Q: What does r2SCAN give for bcc In?
A: The unit cell volume (2 atoms) is 53.57 Å³.

Q: What does r2SCAN+rVV10 give for Bi4Cu8O4S7 in P2/m?
A: The unit cell volume (Z = 1) is 367.8 Å³.

Task: estimate the PET-OMATPES (a learned potential that was trained on r2SCAN), at its own relaxed structure and not DFT's result for stibnite Sb2S3 in Pnma.
Answer: unit cell volume (20 atoms) 515.4 Å³

Q: What does r2SCAN give for CuCrCl4 in P1?
A: The unit cell volume is 146.8 Å³ and the number of atoms in the cell is 6.

Task: estimate the r2SCAN result for Al in Fm-3m.
Answer: unit cell volume (4 atoms) 63.71 Å³ and volume per atom 15.93 Å³

Q: What does PBEsol give for Sr4SbBiO in I4mm?
A: The unit cell volume (Z = 2) is 425.4 Å³.

Task: estimate the PET-OMat-S (machine-learned potential) result for Rb2ReBr6 in Fm-3m (remark: not the ground state).
Answer: unit cell volume 1270 Å³, number of atoms in the cell 36 and volume per atom 35.29 Å³

Q: What does r2SCAN give for Zr2Ni2In in P4/mbm?
A: The unit cell volume (Z = 2) is 171.2 Å³.

Task: estimate the SevenNet-l3i5 (machine-learned potential) result for CsPbI3 in I4/mcm.
Answer: unit cell volume (20 atoms) 1017 Å³

Task: estimate the r2SCAN result for La6C2SnSb in Fm-3m.
Answer: unit cell volume 1128 Å³, number of atoms in the cell 40 and volume per atom 28.19 Å³

Q: What does SCAN+rVV10 give for AgCdInS3 in Cm?
A: The unit cell volume (Z = 2) is 293.2 Å³ and the volume per atom is 24.43 Å³.

Task: estimate the r2SCAN result for YCu2Ga2 in I4/mmm.
Answer: unit cell volume 168.1 Å³, number of atoms in the cell 10 and volume per atom 16.81 Å³

Q: What does rev-vdW-DF2 give for NbTe5 in Cmcm?
A: The unit cell volume is 745.4 Å³, the number of formula units Z is 4 and the volume per atom is 31.06 Å³.

Q: What does HSE06 give for Ir2AlSi in Fm-3m?
A: The unit cell volume (16 atoms) is 211.7 Å³.

Q: What does TM give for Rb2CdO2 in I4/mmm?
A: The unit cell volume is 239.8 Å³ and the number of atoms in the cell is 10.

Task: estimate the LAK result for TaMo in Fd-3m.
Answer: unit cell volume 279.1 Å³ and number of formula units Z 8